DFT results

Calculations on ZnNiLaCa (Amm2) with DFT-r2SCAN yield an imaginary dielectric function ε2 (interband only) at 0.5 eV of 103, an imaginary dielectric function ε2 (interband only) at 0.75 eV of 66, an imaginary dielectric function ε2 (interband only) at 1 eV of 42, an imaginary dielectric function ε2 (interband only) at 1.25 eV of 24, an imaginary dielectric function ε2 (interband only) at 1.5 eV of 24 and an imaginary dielectric function ε2 (interband only) at 2 eV of 17. With DFT-r2SCAN, we obtain for Zn2Cu4La3 (C2/m) an imaginary dielectric function ε2 (interband only) at 3 eV of 7.9 and an imaginary dielectric function ε2 (interband only) at 5 eV of 5.3. Calculations on AuPd5H4 (C2/m) with DFT-r2SCAN yield an imaginary dielectric function ε2 (interband only) at 0.5 eV of 36, an imaginary dielectric function ε2 (interband only) at 0.75 eV of 35, an imaginary dielectric function ε2 (interband only) at 1 eV of 33, an imaginary dielectric function ε2 (interband only) at 1.25 eV of 29, an imaginary dielectric function ε2 (interband only) at 1.5 eV of 22 and an imaginary dielectric function ε2 (interband only) at 2 eV of 16. Calculations on Mg2Au2Sn (P4/mbm) with DFT-r2SCAN yield an imaginary dielectric function ε2 (interband only) at 0.5 eV of 157, an imaginary dielectric function ε2 (interband only) at 0.75 eV of 75, an imaginary dielectric function ε2 (interband only) at 1 eV of 38, an imaginary dielectric function ε2 (interband only) at 1.25 eV of 27, an imaginary dielectric function ε2 (interband only) at 1.5 eV of 27 and an imaginary dielectric function ε2 (interband only) at 2 eV of 21. With DFT-r2SCAN, we obtain for PdCrP (P-62m) an imaginary dielectric function ε2 (interband only) at 3 eV of 13 and an imaginary dielectric function ε2 (interband only) at 5 eV of 6.9. Calculations on InAu6Ag2 (C2/m) with DFT-r2SCAN yield an imaginary dielectric function ε2 (interband only) at 3 eV of 7.1 and an imaginary dielectric function ε2 (interband only) at 5 eV of 4.3. Calculations on InYCa (P63/mmc) with DFT-r2SCAN yield an imaginary dielectric function ε2 (interband only) at 0.5 eV of 16, an imaginary dielectric function ε2 (interband only) at 0.75 eV of 21, an imaginary dielectric function ε2 (interband only) at 1 eV of 28, an imaginary dielectric function ε2 (interband only) at 1.25 eV of 34, an imaginary dielectric function ε2 (interband only) at 1.5 eV of 35 and an imaginary dielectric function ε2 (interband only) at 2 eV of 17. Calculations on Mg3Ir2Ga9 (Immm) with DFT-r2SCAN yield an imaginary dielectric function ε2 (interband only) at 3 eV of 22 and an imaginary dielectric function ε2 (interband only) at 5 eV of 8.8. Calculations on BaIrAuBi2 (P21/m) with r²SCAN+rVV10 yield an imaginary dielectric function ε2 (interband only) at 0.5 eV of 47, an imaginary dielectric function ε2 (interband only) at 0.75 eV of 26, an imaginary dielectric function ε2 (interband only) at 1 eV of 20, an imaginary dielectric function ε2 (interband only) at 1.25 eV of 18, an imaginary dielectric function ε2 (interband only) at 1.5 eV of 19 and an imaginary dielectric function ε2 (interband only) at 2 eV of 14. Calculations on GaPd6Te (P4/mmm) with DFT-r2SCAN yield an imaginary dielectric function ε2 (interband only) at 0.5 eV of 45, an imaginary dielectric function ε2 (interband only) at 0.75 eV of 37, an imaginary dielectric function ε2 (interband only) at 1 eV of 38, an imaginary dielectric function ε2 (interband only) at 1.25 eV of 41, an imaginary dielectric function ε2 (interband only) at 1.5 eV of 44 and an imaginary dielectric function ε2 (interband only) at 2 eV of 32. With DFT-r2SCAN, we obtain for YMgPtCu (F-43m) an imaginary dielectric function ε2 (interband only) at 0.5 eV of 62, an imaginary dielectric function ε2 (interband only) at 0.75 eV of 56, an imaginary dielectric function ε2 (interband only) at 1 eV of 17, an imaginary dielectric function ε2 (interband only) at 1.25 eV of 9.4, an imaginary dielectric function ε2 (interband only) at 1.5 eV of 7.5 and an imaginary dielectric function ε2 (interband only) at 2 eV of 5.8. With DFT-r2SCAN, we obtain for LaPdAs (P63/mmc) an imaginary dielectric function ε2 (interband only) at 0.5 eV of 2.0, an imaginary dielectric function ε2 (interband only) at 0.75 eV of 1.5, an imaginary dielectric function ε2 (interband only) at 1 eV of 1.7, an imaginary dielectric function ε2 (interband only) at 1.25 eV of 4.0, an imaginary dielectric function ε2 (interband only) at 1.5 eV of 23 and an imaginary dielectric function ε2 (interband only) at 2 eV of 22. Calculations on AuAgPt (P3m1) with DFT-r2SCAN yield an imaginary dielectric function ε2 (interband only) at 3 eV of 8.8 and an imaginary dielectric function ε2 (interband only) at 5 eV of 5.5. With DFT-r2SCAN, we obtain for Mg3WIr4 (P4/mmm) an imaginary dielectric function ε2 (interband only) at 3 eV of 21 and an imaginary dielectric function ε2 (interband only) at 5 eV of 8.8. With DFT-r2SCAN, we obtain for FeCr3Ti2 (R-3m) an imaginary dielectric function ε2 (interband only) at 0.5 eV of 43, an imaginary dielectric function ε2 (interband only) at 0.75 eV of 43, an imaginary dielectric function ε2 (interband only) at 1 eV of 44, an imaginary dielectric function ε2 (interband only) at 1.25 eV of 40, an imaginary dielectric function ε2 (interband only) at 1.5 eV of 43 and an imaginary dielectric function ε2 (interband only) at 2 eV of 36. Calculations on Sn3Ni12Nb (P4/mmm) with DFT-r2SCAN yield an imaginary dielectric function ε2 (interband only) at 3 eV of 13 and an imaginary dielectric function ε2 (interband only) at 5 eV of 8.0. With DFT-r2SCAN, we obtain for RhNi2W (Pnma) an imaginary dielectric function ε2 (interband only) at 0.5 eV of 53, an imaginary dielectric function ε2 (interband only) at 0.75 eV of 55, an imaginary dielectric function ε2 (interband only) at 1 eV of 50, an imaginary dielectric function ε2 (interband only) at 1.25 eV of 42, an imaginary dielectric function ε2 (interband only) at 1.5 eV of 34 and an imaginary dielectric function ε2 (interband only) at 2 eV of 38. Calculations on Ti3CrIr2 (Cmmm) with DFT-r2SCAN yield an imaginary dielectric function ε2 (interband only) at 0.5 eV of 41, an imaginary dielectric function ε2 (interband only) at 0.75 eV of 31, an imaginary dielectric function ε2 (interband only) at 1 eV of 30, an imaginary dielectric function ε2 (interband only) at 1.25 eV of 35, an imaginary dielectric function ε2 (interband only) at 1.5 eV of 42 and an imaginary dielectric function ε2 (interband only) at 2 eV of 40. With DFT-r2SCAN, we obtain for AuIr4La8 (R-3m) an imaginary dielectric function ε2 (interband only) at 0.5 eV of 59, an imaginary dielectric function ε2 (interband only) at 0.75 eV of 35, an imaginary dielectric function ε2 (interband only) at 1 eV of 27, an imaginary dielectric function ε2 (interband only) at 1.25 eV of 26, an imaginary dielectric function ε2 (interband only) at 1.5 eV of 20 and an imaginary dielectric function ε2 (interband only) at 2 eV of 11. Calculations on GaNb5Sb2 (I4/mcm) with DFT-r2SCAN yield an imaginary dielectric function ε2 (interband only) at 3 eV of 15 and an imaginary dielectric function ε2 (interband only) at 5 eV of 10. Calculations on Zn2Rh4Ba3 (C2/m) with DFT-r2SCAN yield an imaginary dielectric function ε2 (interband only) at 3 eV of 14 and an imaginary dielectric function ε2 (interband only) at 5 eV of 3.5. With DFT-r2SCAN, we obtain for Rh2MgY2 (Immm) an imaginary dielectric function ε2 (interband only) at 3 eV of 17 and an imaginary dielectric function ε2 (interband only) at 5 eV of 7.1. Calculations on Sr3Mg4Si4 (Immm) with DFT-r2SCAN yield an imaginary dielectric function ε2 (interband only) at 3 eV of 22 and an imaginary dielectric function ε2 (interband only) at 5 eV of 4.9. With DFT-r2SCAN, we obtain for Nb3P2 (Pnma) an imaginary dielectric function ε2 (interband only) at 3 eV of 17 and an imaginary dielectric function ε2 (interband only) at 5 eV of 11. Calculations on Ga3Au4Y2Ge (P-4m2) with DFT-r2SCAN yield an imaginary dielectric function ε2 (interband only) at 0.5 eV of 45, an imaginary dielectric function ε2 (interband only) at 0.75 eV of 35, an imaginary dielectric function ε2 (interband only) at 1 eV of 22, an imaginary dielectric function ε2 (interband only) at 1.25 eV of 19, an imaginary dielectric function ε2 (interband only) at 1.5 eV of 21 and an imaginary dielectric function ε2 (interband only) at 2 eV of 15. With DFT-r2SCAN, we obtain for SnGa2Ni9 (P4/mmm) an imaginary dielectric function ε2 (interband only) at 0.5 eV of 39, an imaginary dielectric function ε2 (interband only) at 0.75 eV of 70, an imaginary dielectric function ε2 (interband only) at 1 eV of 75, an imaginary dielectric function ε2 (interband only) at 1.25 eV of 63, an imaginary dielectric function ε2 (interband only) at 1.5 eV of 44 and an imaginary dielectric function ε2 (interband only) at 2 eV of 24. With DFT-r2SCAN, we obtain for Ca2ScAg3 (P4/mmm) an imaginary dielectric function ε2 (interband only) at 0.5 eV of 95, an imaginary dielectric function ε2 (interband only) at 0.75 eV of 35, an imaginary dielectric function ε2 (interband only) at 1 eV of 14, an imaginary dielectric function ε2 (interband only) at 1.25 eV of 9.0, an imaginary dielectric function ε2 (interband only) at 1.5 eV of 8.8 and an imaginary dielectric function ε2 (interband only) at 2 eV of 7.1. With DFT-r2SCAN, we obtain for Zr5Ir2Bi2 (Cmce) an imaginary dielectric function ε2 (interband only) at 3 eV of 18 and an imaginary dielectric function ε2 (interband only) at 5 eV of 12. Calculations on Mg5PdIn4 (P4/mmm) with DFT-r2SCAN yield an imaginary dielectric function ε2 (interband only) at 3 eV of 7.5 and an imaginary dielectric function ε2 (interband only) at 5 eV of 1.7. Calculations on PdNi2Mg8 (C2/m) with DFT-r2SCAN yield an imaginary dielectric function ε2 (interband only) at 0.5 eV of 79, an imaginary dielectric function ε2 (interband only) at 0.75 eV of 40, an imaginary dielectric function ε2 (interband only) at 1 eV of 22, an imaginary dielectric function ε2 (interband only) at 1.25 eV of 20, an imaginary dielectric function ε2 (interband only) at 1.5 eV of 21 and an imaginary dielectric function ε2 (interband only) at 2 eV of 21. Calculations on AgCoLa2N (P4/mmm) with DFT-r2SCAN yield an imaginary dielectric function ε2 (interband only) at 3 eV of 7.9 and an imaginary dielectric function ε2 (interband only) at 5 eV of 5.5. With DFT-r2SCAN, we obtain for Pt2ZrSc (Cmcm) an imaginary dielectric function ε2 (interband only) at 3 eV of 8.2 and an imaginary dielectric function ε2 (interband only) at 5 eV of 14.